Crystal, Symmetry, Theory, Ordinary refractive index at 589 nm, Refractive index at 589 nm for light polarized along c
PrH2Br, R-3m, r2SCAN+rVV10 shifted to the HSE06 gap, 2.48, 2.22